Formula, Space group, Method, Result
TiMoNi, #107, r²SCAN+rVV10, volume of the unit cell 82.95 Å³; number of atoms in the cell 6
marshite (copper monoiodide), -, HSE06+D3, volume of the unit cell 212.1 Å³; number of formula units Z 4
BaLuPd2P2, C2/m, HSE06, volume of the unit cell (12 atoms) 251.8 Å³; volume per atom 20.98 Å³
Hg8S6TeSe, #6, PBEsol, volume of the unit cell 432.2 Å³; number of formula units Z 1
Ti2NP, #194, LDA, volume of the unit cell (8 atoms) 92.57 Å³
Nb7WCo16, #215, HSE06, volume of the unit cell (Z = 1) 292.6 Å³; volume per atom 12.19 Å³
ScAg2AsS4, #10, PET-MAD-S 1.6+D3(BJ) (machine-learned potential), volume of the unit cell (Z = 1) 151.7 Å³; volume per atom 18.97 Å³
Ba2LaAs2Cl, #164, PBEsol, volume of the unit cell 195.5 Å³; number of formula units Z 1; volume per atom 32.58 Å³
Hg2Zn3Se4Te, #160, SOGGA, volume of the unit cell (hexagonal axes) 773.2 Å³; number of formula units Z 3
Ti2Ta2N3, I4/mmm, PET-OMat-S (machine-learned potential), volume of the unit cell (Z = 2) 159.1 Å³; volume per atom 11.37 Å³
Zn2STe, #156, Stillinger-Weber (force field), volume of the unit cell 192.9 Å³; number of formula units Z 2
Mo2SSe3, #2, r²SCAN+rVV10, volume of the unit cell 249.3 Å³; number of formula units Z 2; volume per atom 20.78 Å³
TiAl3-type Pd3In, -, PET-OMAD-S (machine-learned potential), volume of the unit cell 125.2 Å³; number of atoms in the cell 8
EuSe2 (europium diselenide), #140, PBE, volume of the unit cell (12 atoms) 312.5 Å³; volume per atom 26.04 Å³
Zr2AlC, #12, HSE03, volume of the unit cell (8 atoms) 137.5 Å³
MgAlSiN3, #9, r²SCAN, volume of the unit cell (24 atoms) 252.2 Å³; volume per atom 10.51 Å³
AgI4Br5, #5, r²SCAN+rVV10, volume of the unit cell (20 atoms) 676.4 Å³
Ca3AsCl3, #221, r²SCAN, volume of the unit cell (7 atoms) 190.1 Å³
PuTl3, #221, HSE06, volume of the unit cell 108.4 Å³; number of atoms in the cell 4
CsGeBr3 (cesium tribromogermanate), #26, r²SCAN+rVV10, volume of the unit cell (10 atoms) 346.1 Å³
In5GaAl2As6Sb2, #6, PBEsol, volume of the unit cell 442.3 Å³; number of formula units Z 1
Hg2ZnSeTe2, Imm2, PBE, volume of the unit cell (Z = 2) 385.8 Å³; volume per atom 32.15 Å³
Ca2PbCl6, P-31c, rev-vdW-DF2, volume of the unit cell 514.1 Å³; number of formula units Z 2; volume per atom 28.56 Å³
TiFe6Al6, #71, r²SCAN, volume of the unit cell (Z = 2) 348.9 Å³